{"formula": "Lu3O6Ti", "sg": "R-3", "xc": "r²SCAN+U", "remark": "the magnetic order is undecided", "total magnetic moment per formula unit [μB]": 1.0}
{"formula": "LuN3W", "sg": "Pnma", "xc": "r2SCAN", "net moment [μB/formula unit]": 0.00}
{"formula": "Al2Mn3Zr", "sg": "P4/mmm", "xc": "HSE06", "remark": "another spin order may be lower", "net moment [μB per formula unit]": 11.16}
{"formula": "Co3Ir", "sg": "Cmmm", "xc": "r2SCAN", "total magnetic moment per formula unit [μB]": 6.6}
{"formula": "Cu3Ge2LiO6", "sg": "C2/m", "xc": "HSE06", "net magnetic moment per formula unit [μB]": 0.00}
{"formula": "Ge4Ta3Zr2", "sg": "P21/c", "xc": "r²SCAN+rVV10", "net magnetic moment [μB/formula unit]": 0.00}
{"formula": "CdF2", "sg": "P63/mmc", "xc": "HSE06", "magnetic moment per formula unit [μB]": 0.00}
{"formula": "CdIn3", "sg": "P63/mmc", "xc": "r2SCAN", "magnetic moment [μB per formula unit]": 0.00}
{"formula": "N2NiOSr3", "sg": "P4/mmm", "xc": "HSE06", "magnetic moment [μB/formula unit]": 0.00}
{"formula": "1T-CrTe2", "sg": "P-3m1", "xc": "LDA", "total spin moment per formula unit [μB]": 2.36}
{"formula": "FeNi3PdRe3", "sg": "P4mm", "xc": "SCAN+rVV10", "remark": "another spin order may be lower", "magnetic moment [μB/formula unit]": 4.11}
{"formula": "AlBO5Zr", "sg": "C2/c", "xc": "r2SCAN", "net magnetic moment per formula unit [μB]": 0.00}
{"formula": "HfS6Zr", "sg": "Pm", "xc": "HSE06+D3", "net moment per formula unit [μB]": 0.00}
{"formula": "AgAu2CsS2", "sg": "C2/m", "xc": "r²SCAN+rVV10", "total magnetic moment [μB/formula unit]": 0.00}
{"formula": "AgNiPt2", "sg": "P4/mmm", "xc": "PBE", "magnetic moment per formula unit [μB]": 1.03}
{"formula": "Na3Sr4AgTe4F4", "sg": "P-42m", "xc": "r²SCAN+rVV10", "magnetic moment per formula unit [μB]": 0.00}
{"formula": "As2BaMg4Si", "sg": "R-3m", "xc": "r²SCAN+rVV10", "magnetic moment [μB per formula unit]": 0.00}
{"formula": "CoFe6Pt", "sg": "P4/mmm", "xc": "r2SCAN", "total spin moment [μB per formula unit]": 19.17}
{"formula": "double perovskite NiO6Sr2W", "sg": "I4/m", "xc": "r2SCAN", "net moment [μB/formula unit]": 0.00}
{"formula": "NiWO4", "sg": "P2/c", "xc": "r²SCAN+U", "magnetic moment per formula unit [μB]": 0.00}
{"formula": "CuZn2GaS4", "sg": "Pmn21", "xc": "r2SCAN", "net moment per formula unit [μB]": 0.00}
{"formula": "B2 LuRh", "xc": "r²SCAN+rVV10", "net moment per formula unit [μB]": 0.00}
{"formula": "Ca3MgO4", "sg": "Cmmm", "xc": "r²SCAN0", "magnetic moment [μB per formula unit]": 0.00}
{"formula": "BeGaIr4Zn2", "sg": "P4/mmm", "xc": "PBEsol", "magnetic moment per formula unit [μB]": 0.00}